Simulation summary

Compound & Symmetry & System & Method & Remark & Result & expt. \\
\hline
TbNiGa & Pnma & - & PBE & - & volume 18 Å³/atom & - \\
SrBaOI2 & No. 46 & - & r²SCAN+rVV10 & - & volume 33 Å³/atom & - \\
ZnSm2BaO5 & No. 62 & - & HSE06 & - & ρ_calc 7.38 g/cm3; formation energy with respect to competing phases 6 meV atom⁻¹ & - \\
α-SnO & P4/nmm & - & r2SCAN & - & calculated Kane parameter Ep for the transition across the lowest direct bandgap 5.27 eV; calculated optical absorption edge minus bandgap 1.88 eV & - \\
InB3N2P2 & No. 156 & - & PBE+D3(BJ) & - & ΔHf 0.0 eV atom⁻¹ & - \\
AlBa2SbO6 & No. 225 & - & r2SCAN & - & largest principal effective mass of holes 1.81 m_0; vertical energy spacing from the valence band edge to the next band below 0.00 eV; smallest vertical energy difference between the electron band and the next band near the CB edge 3.45 eV; smallest energy separation to the next band among states near the valence band maximum 0.00 eV; absolute CBM offset between spin channels 0.00 eV; energy separation between the VBM and the opposite-spin valence band edge 0.00 eV & - \\
orthorhombic silicon(IV) sulfide & No. 72 & (100) in-plane biaxial strain of +2.4%, no out-of-plane cell relaxation & PBE+D3(BJ) & - & energy difference ΔE with respect to the unstrained lattice 5.625 meV atom⁻¹; mean in-plane stress (negative in compression) 1.735 GPa & - \\
InHf3N4 & No. 221 & - & PBE & - & ν_VRH 0.287; speed of sound (longitudinal, polycrystalline) 5.565 km s⁻¹; transverse acoustic velocity vT in polycrystalline form 3.039 km s⁻¹; ΘD (elastic) 439.0 K & - \\
HgZn2Te3 & I-4m2 & - & PBEsol & - & volume 30 Å³/atom & - \\
Si5Ge3 & P-43m & - & PBE & - & ΔHf 0.0 eV atom⁻¹ & - \\
Cr2BeO7 & No. 84 & spin polarisation off & r²SCAN+U & - & ΔHf -1.8 eV atom⁻¹ & - \\
Ir3Lu2Li7 & No. 123 & - & r²SCAN, for the best-conducting or the mean polarisation & above a zero of ε1 at 4.56 eV that is too damped to count & lowest plasmon energy for the most conductive or the average polarisation 11.32 eV & - \\
KAsSe2 & No. 40 & - & HSE06 & - & calculated band gap Eg 2.5 eV & - \\
half-Heusler SnCoTa & - & - & LDA & - & orientationally averaged effective hole mass (harmonic average) 1.190 m_0 & - \\
AuEuSi & No. 44 & - & r2SCAN & - & bulk modulus 80 GPa & - \\
NaCl-type magnesium selenide & - & - & HSE06, on the structure from r²SCAN+rVV10, of the electrons alone, at long wavelengths & - & n (HSE06) 2.426; HSE06 birefringence 0.000 & refractive index 2.48 (halite type, at 589 nm) \\
dirubidium tungstate & No. 63 & - & r²SCAN, of the electrons alone, at long wavelengths & - & refr. index 1.562; optical birefringence 0.008 & - \\
GaFeRh2 & No. 225 & - & r2SCAN & - & volume 13 Å³/atom & - \\
LiGe2As3 & No. 9 & - & r²SCAN+D4 & - & ΔHf -0.2 eV atom⁻¹ & - \\
LiCs2SiS4 & No. 12 & - & r2SCAN & - & ρ_calc 2.89 g/cm3; formation energy with respect to competing phases 45 meV atom⁻¹; E_coh per atom 3.68 eV atom⁻¹ & - \\
ZnPt2Li & No. 123 & - & r2SCAN & - & ΔHf -0.6 eV atom⁻¹ & - \\
AgAsS & No. 62 & - & HSE06 & - & calculated direct band gap 0.72 eV & - \\
RuH3 & No. 167 & P = 4 GPa & PBE & - & near-Fermi-level density of states (DOS, window half-width ≈ 0.2 eV) 0.508 states/eV per atom; largest on-site spin moment 0.000 μB & - \\
ZnCsCl3 & No. 221 & - & PBEsol & - & ΔHf -1.5 eV atom⁻¹ & - \\